## Al3 Mn2 Ru1 in Pmma, #51
r2SCAN results
cell volume V: 162.4 Å³
number of atoms in the cell: 12

## CaCu2S2 in P-3m1
rev-vdW-DF2 results
unit cell volume: 85.87 Å³
number of atoms in the cell: 5

## O1 Pd2 Y4 in P21/m, #11
r2SCAN results
unit-cell volume: 330.8 Å³
number of formula units Z: 2
volume per atom: 23.63 Å³

## Cu3CoCr8Se16 in P-4m2
r2SCAN results
unit cell volume: 560.8 Å³
number of formula units Z: 1

## Ga1 Lu1 Pd1 in P-62m, #189
r2SCAN results
cell volume: 165.6 Å³
number of formula units Z: 3

## Cd1 Mg5 O6 in C2/m, #12
PBE results
unit cell volume: 247.7 Å³
number of atoms in the cell: 24
volume per atom: 10.32 Å³

## Co1 Lu1 O3 in P21/m, #11
r2SCAN+U results
unit cell volume: 218.4 Å³
number of formula units Z: 4

## Hg1 Mg1 Se1 Te1 in R3m, #160
rSCAN results
conventional cell volume (hexagonal axes): 372.0 Å³
number of formula units Z: 3